Calculations on Fr<sub>2</sub>Sb<sub>2</sub>Si in Ibam with r2SCAN+rVV10 yield a quadrupole coupling size (Sb) of 413 MHz and a highest NQR line (Sb) of 112 MHz. With RPA+ on r2SCAN's orbitals, we obtain for interstitial chromium (Cr<sub>i</sub>) diffusion in wurtzite AlN (q=0) (remark: At the highest saddle the closed shell isn't the lowest electronic state; If the spin changes on the way, to 4 unpaired electrons, the barrier in r2SCAN could be as low as 1.31 eV; If the spin changes on the way, to 4 unpaired electrons, the barrier in HSE06 could be as low as 1.23 eV; If the spin changes on the way, to 2 unpaired electrons, the barrier in r2SCAN in the smaller cell could be as low as 1.58 eV; this method missed its lab check) a migration barrier (within the (0 0 1) plane) of 2.72 eV. Calculations on Mg4Sc4CoNi in Cmmm with SOGGA11 yield a density of states within about 0.4 eV of the Fermi level of 0.724 states/eV per atom, a spin polarisation near the Fermi level of -2.11 %, a largest spin moment on one atom of 0.330 μB and an energy of mixing from Mg2Sc2Co and Mg2Sc2Ni in the I4/mmm structure of 3.818 meV/atom. Calculations on iron substituting for cobalt in Co<sub>2</sub>S<sub>6</sub>Ta<sub>9</sub> in P-62m (substitution level 1/4) with r2SCAN+rVV10 yield a density of states within about 0.4 eV of the Fermi level of 0.491 states/eV per atom. Calculations on Ca<sub>2</sub>MnO<sub>6</sub>Ta in P-1 with r2SCAN+U yield a gap slope with pressure of -19.2 meV/GPa, a calculated gap slope with log volume of 3.08 eV, a calculated least direct gap slope with log volume of 2.86 eV, a log moment slope with log volume of 0.24 and a hydrostatic bulk modulus of 160 GPa. Calculations on GaInScZr in P4mm with r²SCAN yield a nearest neighbours (Sc–Ga) of 2.91 Å, a nearest neighbours (Zr–Ga) of 2.94 Å and a nearest neighbours (In–In) of 3.09 Å. Calculations on an oxygen monovacancy in O<sub>12</sub>Sc<sub>2</sub>W<sub>3</sub> in Pbcn (8d site (0.24, 0.32, 0.49), growth conditions most favorable to the defect) with r2SCAN with HSE06 band edges yield a formation energy with Fermi level in mid gap of 1.41 eV. Calculations on BeMgS<sub>2</sub> in Cm with r²SCAN yield a powder d of 1.47 pm/V, a largest d with pump and harmonic polarised alike of 2.84 pm/V and a Miller ratio of 0.039 pm/V.